First-principles data

## hexagonal Sn3InLa5 (P63/mcm)
r²SCAN results
ħω_p: 2.19 eV
RMS Fermi velocity: 2.68 ×10⁵ m/s
product of resistivity and mean free path: 31.4 ×10⁻¹⁶ Ω m²
ωp,min: 1.54 eV
Drude plasma energy (maximum over directions): 3.11 eV
resistivity × MFP along the best axis: 16.8 ×10⁻¹⁶ Ω m²

## monoclinic GaMgSiAs3 (Cc)
r²SCAN+rVV10 results
decomposition energy ΔEd (compound minus competing phases): 37 meV per atom
E_coh per atom: 3.52 eV/atom

## LiYbS2 (R-3m)
BEEF-vdW results
elastic-constant Debye temperature TD: 308.8 K

## tetragonal Al6GaZn (P4/mmm)
r²SCAN results
bare intraband plasma frequency ħω_p: 11.27 eV
lowest principal unscreened plasma frequency: 11.19 eV
lowest plasmon energy: 15.41 eV
−ε1/ε2 at 633 nm: 1.4
solar energy absorption of an opaque layer: 10 %
T_vis of a 10 nm film: 7 %